Within r2SCAN, trigonal RuVGe in P3̄m1, no. 164 is found to have a cell volume V of 81.84 Å³, a number of formula units Z of 2 and a volume per atom of 13.64 Å³.
Within r2SCAN+U, CsSrFe3O6 in Pca21 is found to have a unit cell volume (44 atoms) of 796.0 Å³.
tetragonal InPd₂Mg₂ in P4/mbm, no. 127 was studied in r2SCAN, where its volume of the unit cell equals 178.5 Å³, its number of formula units Z equals 2 and its volume per atom equals 17.85 Å³.
rhombohedral VPdS₂ in R3m, no. 160 was studied in r2SCAN, where its conventional cell volume (hexagonal axes) equals 187.9 Å³ and its number of atoms in the cell equals 12.
tetragonal ordered MnAl₀.₂₅In₀.₇₅ in I4/mmm, no. 139 was studied in r2SCAN, where its conventional cell volume (16 atoms) equals 277.2 Å³.
monoclinic TiCrCs₂Cl₆ in P2₁/c, no. 14 was studied in r2SCAN+U, where its unit cell volume (20 atoms) equals 578.6 Å³ and its volume per atom equals 28.93 Å³.
Within r2SCAN, cubic ZnRuScH₆ in F4̄3m, no. 216 is found to have a conventional cell volume (Z = 4) of 282.2 Å³.
orthorhombic C₅H₃Br₂N in Fmm2, no. 42 was studied in r2SCAN+D3(BJ), where its volume of the conventional unit cell equals 633.1 Å³, its number of atoms in the cell equals 44 and its volume per atom equals 14.39 Å³.
monoclinic ScSbS₃ in P2₁/m, no. 11 was studied in r2SCAN+rVV10, where its volume of the unit cell (Z = 2) equals 232.5 Å³ and its volume per atom equals 23.25 Å³.
tetragonal AgRuBa₂C in P4/mmm, no. 123 was studied in PBEsol, where its unit cell volume equals 127.3 Å³ and its number of formula units Z equals 1.
tetragonal Zr₃CdN₄ in I4/mmm, no. 139 was studied in r2SCAN, where its conventional cell volume equals 197.8 Å³ and its number of formula units Z equals 2.
wurtzite ZnS was studied in HSE06, where its unit cell volume (Z = 2) equals 79.96 Å³.